Ca2ZnN2 [I4/mmm], Tm on the Ca site (Tm(Ca))
functional: r2SCAN with HSE06 band edges
remark: further charges may be stable
unpaired electrons outside 4f shells (charge +1): 0.00
unpaired electrons outside 4f shells (charge 0): 1

Cd2SiO4 [Fddd]
functional: r²SCAN
electron effective mass: 0.32 electron masses

MoCrAs4 [Cm]
functional: r²SCAN
elastic constant (C46): 9.1 GPa

Pb3CdSnS5 [R3m], +1% uniaxial strain along [0001]
functional: HSE06
remark: without LO-TO splitting
highest zone-center phonon: 247 cm⁻¹

FrYTe2 [P63/mmc]
functional: LDA
formation energy: -1.39 eV per atom

TaW7 [P4/mmm]
functional: r²SCAN
bulk modulus: 305 GPa

V7Ga [I4/mmm]
functional: r²SCAN
states at the Fermi level per eV per atom of its element (V 3d): 0.78
states at the Fermi level per eV per atom of its element (Ga 4s): 0.019
states at the Fermi level per eV per atom of its element (Ga 4p): 0.24

AuGeTe [Pmn21]
functional: HSE06
theoretical band gap with spin-orbit coupling: 0.00 eV

Mn5Mo [C2/m]
functional: PET-OMat-S (machine-learned potential)
formation energy: 0.08 eV per atom

CoPd4Zn5 [P4/mmm]
functional: r²SCAN
field gradient Vzz (Co): 2.75 ×10²¹ V/m²
field gradient's asymmetry (Co): 0.00
quadrupole coupling size (Co): 27.9 MHz
highest NQR line (Co): 5.99 MHz

K3TbGe3O8(OH)2 [Pnma]
functional: r²SCAN
remark: 4f levels left out
energy above hull: 0.0 meV/atom
density: 3.86 g/cm³

CaGe2O5 [Pbam], F on the O site (F(O)), 4f position, fractional coordinates 0, 0.5, 0.29, optimal growth conditions for forming this defect
functional: r2SCAN with HSE06 band edges
remark: further charges may be stable
formation energy with Fermi level at valence band top (charge +1): -2.53 eV
formation energy with Fermi level at valence band top (charge -1): 7.24 eV